Calculated properties

When LiUIBr₄ (No. 12) is calculated with r²SCAN+U, the first-neighbor distance r(Li–Br) is 2.51 Å, the first-neighbor distance r(U–Br) is 2.75 Å and the first-neighbor distance r(U–I) is 3.11 Å. When In₅I₅Cl (No. 12) is calculated with r²SCAN+rVV10, the first-neighbor distance r(In–Cl) is 3.14 Å and the first-neighbor distance r(In–I) is 3.20 Å. When Rb₂Ni₂PuS₄ (rubidium nickel plutonium sulfide) (No. 12) is calculated with r2SCAN, the number of electrons in occupied 4p states per Rb atom is 6.0, the occupied Rb 4p band center relative to the Fermi level is -12.01 eV, the number of electrons in occupied 3d states per Ni atom is 8.7, the occupied Ni 3d band center relative to the Fermi level is -2.25 eV, the number of electrons in occupied 6d states per Pu atom is 2.3 and the number of electrons in occupied 5f states per Pu atom is 5.3. When the Sc-Co-Pd compound Sc₅CoPd₂ (No. 55) is calculated with r2SCAN, the average volume per atom is 18.8 Å³/atom. When Hg on Cd's site in Hg3CdS4 (I-42m) (in the growth that favours it most) is calculated with r²SCAN+rVV10 with HSE06 band edges, the formation energy at the VBM for charge state +2 is 0.09 eV and the formation energy at the VBM for charge state 0 is 0.06 eV. We ran r²SCAN+rVV10 on F-43m InAs(100) on P3121 BaZnO2(01-12) and found that its work of interfacial separation is 1.16 J/m^2, its minimum distance across the interface d_min is 2.10 Å and its interface dipole (ID) is 0.83 eV. We ran r²SCAN+rVV10 on Sr₂SnI₆ (strontium tin iodide) (No. 12) and found that its average volume per atom is 43.9 Å³/atom. We ran r²SCAN+U on NiTi₄O₄(PO₄)₄ (No. 14) and found that its number of electrons in occupied 3d states per Ni atom is 8.1, its mean energy of the filled nickel 3d states measured from the valence band edge is -2.55 eV, its number of electrons in occupied 3d states per Ti atom is 1.9, its mean energy of the filled titanium 3d states measured from the valence band edge is -3.48 eV, its number of electrons in occupied 3p states per P atom is 1.0 and its mean energy of the filled phosphorus 3p states measured from the valence band edge is -5.27 eV.